First-principles data

With r2SCAN meta-GGA, we obtain for LaScP (space group I4/mmm) (remark: metallic, and in good metals electrons carry most of the heat) a bulk modulus divided by modulus of rigidity of 1.86, a speed of longitudinal sound waves of 4.94 km/s, a shear-wave speed cs of 2.76 km/s, a mean sound velocity vm of 3.08 km/s, a θ_Debye of 319 K and a minimum lattice thermal conductivity of 0.70 W/m·K. Calculations on tetradymite (Bi14Te13S8) (space group No. 148) with r2SCAN+rVV10 yield a bulk modulus divided by modulus of rigidity of 1.67, a speed of longitudinal sound waves of 2.71 km/s, a shear-wave speed cs of 1.56 km/s, a mean sound velocity vm of 1.74 km/s, a θ_Debye of 163 K and a minimum lattice thermal conductivity of 0.32 W/m·K. With r2SCAN meta-GGA, we obtain for ScZrZn17 (space group No. 160) (remark: metallic, and in good metals electrons carry most of the heat) a bulk modulus divided by modulus of rigidity of 1.59, a speed of longitudinal sound waves of 5.11 km/s, a shear-wave speed cs of 2.99 km/s, a mean sound velocity vm of 3.31 km/s, a θ_Debye of 402 K and a minimum lattice thermal conductivity of 1.0 W/m·K. With r2SCAN meta-GGA, we obtain for antimony pentoxide (Sb2O5) (space group No. 65) a bulk modulus divided by modulus of rigidity of 2.24, a speed of longitudinal sound waves of 7.32 km/s, a shear-wave speed cs of 3.87 km/s, a mean sound velocity vm of 4.33 km/s, a θ_Debye of 541 K and a minimum lattice thermal conductivity of 1.5 W/m·K. With r2SCAN+rVV10, we obtain for Sr2MgAsP (space group No. 36) a bulk modulus divided by modulus of rigidity of 1.58, a speed of longitudinal sound waves of 4.78 km/s, a shear-wave speed cs of 2.80 km/s, a mean sound velocity vm of 3.11 km/s, a θ_Debye of 307 K and a minimum lattice thermal conductivity of 0.63 W/m·K. Calculations on Sc3ZrCu2 (space group P4/mmm) with r2SCAN meta-GGA (remark: metallic, and in good metals electrons carry most of the heat) yield a bulk modulus divided by modulus of rigidity of 1.97, a speed of longitudinal sound waves of 5.24 km/s, a shear-wave speed cs of 2.88 km/s, a mean sound velocity vm of 3.21 km/s, a θ_Debye of 357 K and a minimum lattice thermal conductivity of 0.85 W/m·K. Calculations on La2YGa2 (space group No. 127) with r2SCAN meta-GGA (remark: metallic, and in good metals electrons carry most of the heat) yield a bulk modulus divided by modulus of rigidity of 1.82, a speed of longitudinal sound waves of 3.97 km/s, a shear-wave speed cs of 2.24 km/s, a mean sound velocity vm of 2.49 km/s, a θ_Debye of 242 K and a minimum lattice thermal conductivity of 0.50 W/m·K. Calculations on YZrMn4Ge4 (space group No. 123) with r2SCAN meta-GGA (remark: metallic, and in good metals electrons carry most of the heat) yield a bulk modulus divided by modulus of rigidity of 1.89, a speed of longitudinal sound waves of 4.87 km/s, a shear-wave speed cs of 2.71 km/s, a mean sound velocity vm of 3.02 km/s, a θ_Debye of 348 K and a minimum lattice thermal conductivity of 0.86 W/m·K. Calculations on La5MgIr3O16 (space group P-1) with r2SCAN meta-GGA yield a bulk modulus divided by modulus of rigidity of 2.28, a speed of longitudinal sound waves of 5.47 km/s, a shear-wave speed cs of 2.88 km/s, a mean sound velocity vm of 3.22 km/s, a θ_Debye of 410 K and a minimum lattice thermal conductivity of 1.1 W/m·K. With r2SCAN meta-GGA, we obtain for Y4AsPS2 (space group P2/m) (remark: metallic, and in good metals electrons carry most of the heat) a bulk modulus divided by modulus of rigidity of 1.49, a speed of longitudinal sound waves of 5.93 km/s, a shear-wave speed cs of 3.53 km/s, a mean sound velocity vm of 3.91 km/s, a θ_Debye of 412 K and a minimum lattice thermal conductivity of 0.91 W/m·K. With r2SCAN meta-GGA, we obtain for TiTa5Mn4 (space group No. 123) (remark: metallic, and in good metals electrons carry most of the heat) a bulk modulus divided by modulus of rigidity of 2.02, a speed of longitudinal sound waves of 5.32 km/s, a shear-wave speed cs of 2.90 km/s, a mean sound velocity vm of 3.24 km/s, a θ_Debye of 393 K and a minimum lattice thermal conductivity of 1.0 W/m·K. Calculations on Mg3RuPd2Sn3 (space group P-62m) with r2SCAN meta-GGA (remark: metallic, and in good metals electrons carry most of the heat) yield a bulk modulus divided by modulus of rigidity of 2.76, a speed of longitudinal sound waves of 4.46 km/s, a shear-wave speed cs of 2.20 km/s, a mean sound velocity vm of 2.47 km/s, a θ_Debye of 278 K and a minimum lattice thermal conductivity of 0.70 W/m·K.